Compound & Symmetry & System & Functional & Result \\
\hline
ZrB & R-3m & - & G₀W₀@r2SCAN & G0W0 quasiparticle lifetime of electrons 2 eV above the Fermi level 5.5 fs; electron λ_inel (2 eV, G₀W₀) 3.2 nm; electron λ_inel (5 eV, G₀W₀) 0.8 nm; G0W0 hole lifetime at 2 eV 3.1 fs; inelastic scattering length of holes at 2 eV in the G0W0 approximation 1.1 nm \\
Sc5CN4 & I4/m & - & G₀W₀@r2SCAN & G0W0 quasiparticle lifetime of electrons 2 eV above the Fermi level 9.9 fs; electron λ_inel (2 eV, G₀W₀) 7.8 nm; electron λ_inel (5 eV, G₀W₀) 1.5 nm; G0W0 hole lifetime at 2 eV 3.8 fs; inelastic scattering length of holes at 2 eV in the G0W0 approximation 0.7 nm \\
Ni₃Cu₄ intermetallic & I4/mmm, #139 & - & G₀W₀@r2SCAN & G0W0 quasiparticle lifetime of electrons 2 eV above the Fermi level 5.9 fs; electron λ_inel (2 eV, G₀W₀) 7.0 nm; electron λ_inel (5 eV, G₀W₀) 2.1 nm; G0W0 hole lifetime at 2 eV 2.9 fs; inelastic scattering length of holes at 2 eV in the G0W0 approximation 0.4 nm \\
Hf₃Ti intermetallic & P-6m2, #187 & start: r²SCAN & G₀W₀@r2SCAN & G0W0 quasiparticle lifetime of electrons 2 eV above the Fermi level 3.7 fs; electron λ_inel (2 eV, G₀W₀) 0.8 nm; G0W0 hole lifetime at 2 eV 3.1 fs; inelastic scattering length of holes at 2 eV in the G0W0 approximation 0.9 nm; electron λ_inel (5 eV, G₀W₀) 0.2 nm \\
LiIr intermetallic & P-6m2, #187 & start: r²SCAN & G₀W₀@r2SCAN & G0W0 quasiparticle lifetime of electrons 2 eV above the Fermi level 6.4 fs; electron λ_inel (2 eV, G₀W₀) 5.8 nm; G0W0 hole lifetime at 2 eV 3.0 fs; inelastic scattering length of holes at 2 eV in the G0W0 approximation 1.7 nm; electron λ_inel (5 eV, G₀W₀) 2.0 nm \\
half-Heusler NiMgSb & - & - & G₀W₀@r2SCAN & G0W0 quasiparticle lifetime of electrons 2 eV above the Fermi level 12.6 fs; electron λ_inel (2 eV, G₀W₀) 6.5 nm; electron λ_inel (5 eV, G₀W₀) 2.4 nm; G0W0 hole lifetime at 2 eV 2.4 fs; inelastic scattering length of holes at 2 eV in the G0W0 approximation 0.3 nm \\
MgAlB4 & Immm & - & G₀W₀@r2SCAN & G0W0 quasiparticle lifetime of electrons 2 eV above the Fermi level 14.9 fs; electron λ_inel (2 eV, G₀W₀) 19.7 nm; electron λ_inel (5 eV, G₀W₀) 3.8 nm; G0W0 hole lifetime at 2 eV 9.1 fs; inelastic scattering length of holes at 2 eV in the G0W0 approximation 9.5 nm \\
LiIr₃ intermetallic & Imm2, #44 & - & G₀W₀@r2SCAN & G0W0 quasiparticle lifetime of electrons 2 eV above the Fermi level 5.9 fs; electron λ_inel (2 eV, G₀W₀) 3.7 nm; electron λ_inel (5 eV, G₀W₀) 1.6 nm; G0W0 hole lifetime at 2 eV 4.0 fs; inelastic scattering length of holes at 2 eV in the G0W0 approximation 1.4 nm \\